{"formula": "amorphous Zr–Bi–Pb–O (18.9 at.% Zr, 11.3 at.% Bi, 7.5 at.% Pb and 62.3 at.% O)", "xc": "r2SCAN+rVV10", "remark": "a learned potential made the glass", "material density [g/cm3]": 6.71}
{"formula": "In2AlAsN4", "sg": "Pm", "xc": "r2SCAN", "D_calc [g/cm3]": 5.702, "average nearest-neighbour interatomic distance [angstrom]": 1.949, "unit-cell edge length a [angstrom]": 5.605, "cell length b [angstrom]": 3.337, "lattice parameter c [angstrom]": 6.038, "conventional-cell β [deg]": 91.55}
{"formula": "Tl2HgSnTe4", "sg": "I-42m", "xc": "r2SCAN+rVV10", "D_calc [g/cm3]": 7.90, "signed distance to the hull of all other phases (positive above) [meV/atom]": -17, "cohesive energy E_c [eV per atom]": 2.66}
{"formula": "amorphous GeTe (atomic ratio Ge:Te = 28:72)", "xc": "a learned potential", "mass density ρ_m [g/cm3]": 5.320, "number density n [atoms/nm³]": 28.551, "average number of nearest neighbors per atom": 2.709}